{"compound": "double perovskite Ba2MnReO6", "method": "r2SCAN+U", "magnetic moment [μB per formula unit]": 4.0}
{"compound": "WRhPd", "space_group": "Imm2", "method": "r²SCAN", "magnetic moment [μB per formula unit]": 0.00}
{"compound": "Ba3Pt4As4", "space_group": "Immm", "method": "r²SCAN", "magnetic moment [μB per formula unit]": 0.00}
{"compound": "L10 FePd", "method": "r²SCAN", "magnetic moment [μB per formula unit]": 3.42}
{"compound": "Ca2Co2I", "space_group": "P6_3/mmc", "method": "r²SCAN", "remark": "the magnetic order is undecided", "magnetic moment [μB per formula unit]": 0.00}
{"compound": "LaRuSbO6", "space_group": "P312", "method": "LDA", "remark": "another spin order may be lower", "magnetic moment [μB per formula unit]": 1.99}
{"compound": "Mn2Nb2O7", "space_group": "Fd-3m", "method": "PBE+U", "magnetic moment [μB per formula unit]": 0.00}
{"compound": "Y3MnAl3Pb2", "space_group": "P-62m", "method": "MS2", "remark": "another spin order may be lower", "magnetic moment [μB per formula unit]": 2.50}